At the DFT (PBE) level, Li3Al2 (R-3m) shows a volume of the unit cell (hexagonal axes) of 242.1 Å³ and a number of atoms in the cell of 15.
At the WC level, Al4AgZnAu4Sr2 (#12) shows a volume of the unit cell (Z = 2) of 497.2 Å³.
At the r²SCAN+rVV10 level, Ti2LaRbO6 (#221) shows a volume of the unit cell of 482.0 Å³ and a number of formula units Z of 4.
At the DFT (r2SCAN) level, Eu2HBO5 (#1) shows a volume of the unit cell (Z = 1) of 105.6 Å³ and a volume per atom of 11.73 Å³.
According to DFT (r2SCAN), YCs3F6 (#148) has a volume of the unit cell (hexagonal axes) of 1565 Å³ and a number of atoms in the cell of 60.
At the WC level, Cd2Mg2SSe3 (#156) shows a volume of the unit cell of 209.6 Å³, a number of formula units Z of 1 and a volume per atom of 26.20 Å³.
At the DFT (PBE) level, ordered Hg0.5Cd0.5Te (#160) shows a volume of the unit cell (hexagonal axes, 12 atoms) of 435.5 Å³.
At the DFT (PBE) level, Fe8Mn15B6 (#225) shows a volume of the unit cell (116 atoms) of 1154 Å³.
According to DFT (PBE), AgKO (#139) has a volume of the unit cell (24 atoms) of 555.1 Å³.
At the MS-PBEl level, Li2O (Fm-3m) shows a volume of the unit cell (12 atoms) of 98.55 Å³.
At the DFT-LDA level, ThCr2Si2-type Ru2BaAs2 (#139) shows a volume of the unit cell (Z = 2) of 202.9 Å³ and a volume per atom of 20.29 Å³.
According to MACE-MPA-0 (machine-learned potential), Al2CuCo (#123) has a volume of the unit cell of 49.14 Å³ and a number of formula units Z of 1.
At the DFT (r2SCAN) level, Pt3Rh13 (#38) shows a volume of the unit cell of 448.6 Å³ and a number of atoms in the cell of 32.
According to DFT (r2SCAN), CdZnIn4O8 (R3m) has a volume of the unit cell (hexagonal axes) of 557.0 Å³, a number of formula units Z of 3 and a volume per atom of 13.26 Å³.
At the r²SCAN+rVV10 level, SrPb2O2Br2 (C2/m) shows a volume of the unit cell (14 atoms) of 354.2 Å³.
At the PBE+U level, MgPb2S2Se (#156) shows a volume of the unit cell (Z = 1) of 149.1 Å³ and a volume per atom of 24.85 Å³.